Formula & Symmetry & Method & Volume-specific absorption cross-section σ_abs/V of a small sphere in H₂O (400–700 nm) [μm²/μm³] & Volume-specific absorption cross-section σ_abs/V of a small sphere in H₂O (700–1350 nm) [μm²/μm³] \\
\hline
cubic NiK2Br6 & Fm-3m & r2SCAN+U+rVV10 & 14 & 23 \\
monoclinic Zn3Mg9Sr & C2/m & r2SCAN meta-GGA & 9.6 & 2.3 \\
cubic AlFeCrV & F-43m & r2SCAN meta-GGA & 9.1 & 3.1 \\
rhombohedral ordered ScGa0.25Al0.75 & R-3m & r2SCAN meta-GGA & 14 & 3.0 \\